{"formula": "HgTcO4Cl", "sg": "C2/m", "xc": "r²SCAN+rVV10", "Tc–O nearest-neighbor distance [Å]": 1.70, "Hg–O nearest-neighbor distance [Å]": 2.10, "Hg–Cl nearest-neighbor distance [Å]": 2.32}
{"formula": "monoclinic AgCsHBr3", "sg": "#12", "xc": "r²SCAN+rVV10", "H–Br nearest-neighbor distance [Å]": 1.46, "Ag–Br nearest-neighbor distance [Å]": 2.46, "Cs–Br nearest-neighbor distance [Å]": 3.59}